First-principles data

RhTa13O34 in P-1 by r2SCAN+rVV10 -> bulk modulus 174 GPa
fluorite-type Al₂Au by PBEsol + SOC -> phonon-limited resistivity at 300 K 6.9 μΩ cm; vs experiment: resistivity 7.9 μΩ cm (face-centred cubic)
CaSi₆N₈ in Imm2, orthorhombic by r²SCAN -> electronic permittivity 4.26, refractive index 2.06, birefringence 0.049, reflectance below the gap 0.121, electronic polarisability 21.8 Å³ per formula unit, highest polar longitudinal frequency 1164 cm-1
MoTaHfC₃ in Cmcm, orthorhombic by r²SCAN -> bulk modulus 315 GPa
LaSF(001) [P4/nmm] covered by ZnF₂(110) [P4₂/mnm] by r2SCAN+rVV10 with HSE06 band edges -> valence offset (film less substrate) -2.79 eV, conduction offset (film less substrate) 1.01 eV
Fr₆Te₂SeS in P3, trigonal by r²SCAN -> lowest optical phonon at the zone centre (negative if imaginary) 31.75 cm⁻¹
alpha-quartz SiO₂, Ga dopant on a Si site by r2SCAN with HSE06 band edges (remark: further charges may be stable) -> emission width at 300 K (electron capture at charge 0) 0.84 eV
ScFeC2 in P4/nmm by r²SCAN -> mean Bader charge (Sc) 1.74 e, mean Bader charge (Fe) 0.47 e, mean Bader charge (C) -1.11 e
MoMnP₂ in P6₃/mmc, hexagonal, neutral Mn antisite on the P site, 32-atom host supercell by GGA-PBEsol -> mean outward shift of the defect site's first shell of neighbours 0.110 Å, largest shift of a host atom 0.227 Å
KMnPO4 in P-1 by r2SCAN+U -> volume 15.0 Å³/atom
Rh₄Si₃P in Pm, monoclinic by r²SCAN -> permittivity at 633 nm (ε1) 20, permittivity at 633 nm (ε2) 14
Ag₂Mn in C2/m, monoclinic, under biaxial strain of +1.5% in the (010) plane by r²SCAN -> net magnetic moment 0.00 μB/atom
HgNH₂Cl in Pmma, orthorhombic, 300 K by r2SCAN+rVV10 -> cubic forces at classical thermal displacements percent of harmonic 19, four phonon percent of heat carrying phonons scattering 26
α-Zn₃BO₇P, 300 K by r²SCAN -> lattice thermal conductivity within one 100 nm grain (a) 1.5 W/(m K), lattice thermal conductivity within one 100 nm grain (b) 1.3 W/(m K), lattice thermal conductivity within one 100 nm grain (c) 1.8 W/(m K)
RbNpI4 in P-1 by r2SCAN+rVV10 -> hole mass (at 13° from [110]) 2.3 m_e, hole mass (at 19° from [1−10]) 4.2 m_e
NaAsTeO5 in P-1 by r²SCAN -> nearest neighbours (As–O) 1.64 Å, nearest neighbours (Te–O) 1.92 Å, nearest neighbours (Na–O) 2.31 Å